Calculated properties

[DFT-r2SCAN] hafnium germanate (Cmmm), at 10 GPa: first-shell Ge bond distance (max.) = 1.931 Å, (V − V0)/V0 = -3.758 %